At the r2SCAN level, θ-CuAl2 (space group I4/mcm) shows a net magnetic moment μ of 0.00 μB per atom.

According to r2SCAN, VO(AsO4) (space group Cc, monoclinic) has a net magnetic moment μ of 0.00 μB per atom.

According to r2SCAN, KAg2ZrF8 (space group P-1) (remark: the magnetic order is undecided) has a net magnetic moment μ of 0.08 μB per atom.

According to r2SCAN+U, LiNiF3 (space group Imm2, orthorhombic) has a net magnetic moment μ of 0.00 μB per atom.

At the PBEsol level, SrIn4 (space group I4/m) shows a net magnetic moment μ of 0.00 μB per atom.

According to r2SCAN+rVV10, Cs2Sn2Se2S3 (space group C2/c, monoclinic) has a net magnetic moment μ of 0.00 μB per atom.

According to r2SCAN, Si3KrO6 (space group I41/amd) has a net magnetic moment μ of 0.00 μB per atom.

At the BEEF-vdW level, TiNiGe (space group Pnma, orthorhombic) shows a net magnetic moment μ of 0.00 μB per atom.

At the r2SCAN+rVV10 level, KBa2GdO4 (space group P-421c, tetragonal) (remark: the magnetic order is undecided) shows a net magnetic moment μ of 0.88 μB per atom.

At the r2SCAN+rVV10 level, InSiHSe4 (space group P2, monoclinic) shows a net magnetic moment μ of 0.00 μB per atom.

At the r2SCAN level, KTlGa2O4 (space group R-3, rhombohedral) shows a net magnetic moment μ of 0.00 μB per atom.

According to r2SCAN+U+rVV10, VO (space group Amm2) has a net magnetic moment μ of 0.00 μB per atom.

At the r2SCAN level, La4YS4Cl (space group C2/m, monoclinic) shows a net magnetic moment μ of 0.00 μB per atom.

According to r2SCAN+U, Na2Ac2V3O10 (space group I4mm, tetragonal) (remark: the magnetic order is undecided) has a net magnetic moment μ of 0.00 μB per atom.

According to r2SCAN+U, CoFe(AsO4)2 (space group P-4, tetragonal) has a net magnetic moment μ of 0.08 μB per atom.

At the r2SCAN level, EuCl2 (space group Pnma) shows a net magnetic moment μ of 2.33 μB per atom.

At the r2SCAN+rVV10 level, Tl2Mo2O7 (space group P-1, triclinic) shows a net magnetic moment μ of 0.00 μB per atom.

According to PBE, SrCN3H3 (space group P63/m, hexagonal) has a net magnetic moment μ of 0.00 μB per atom.

According to PBE, Ag3AsS4 (space group Pmn21) has a net magnetic moment μ of 0.00 μB per atom.

At the r2SCAN level, UO2 (space group Pnma) shows a net magnetic moment μ of 0.67 μB per atom.

At the PBEsol level, TiAl2Si (space group I-4m2, tetragonal) shows a net magnetic moment μ of 0.00 μB per atom.

According to r2SCAN+rVV10, RbLiCrO4 (space group P63, hexagonal) has a net magnetic moment μ of 0.00 μB per atom.

At the PBE level, Th3P4-type La3Te4 shows a net magnetic moment μ of 0.00 μB per atom.

At the r2SCAN level, Mg2CoH5 (space group C2/m, monoclinic) shows a net magnetic moment μ of 0.00 μB per atom.